Computed values

Calculations on NaMoP₂O₇ in P2₁/c with r2SCAN+U and HSE06 yield a clamped-ion dielectric permittivity ε(∞) of 2.82, an ionic dielectric constant of 4.06, a refr. index of 1.68, a birefringence Δn of 0.045, a below-bandgap Fresnel reflectance of 0.064 and an αe of 12.4 Å³ per formula unit.
Calculations on strontium molybdenum oxide (SrMoO₃) in P-1 with HSE06 yield a clamped-ion dielectric permittivity ε(∞) of 8.55, a refr. index of 2.92, a birefringence Δn of 0.976, a below-bandgap Fresnel reflectance of 0.241 and an αe of 11.0 Å³ per formula unit.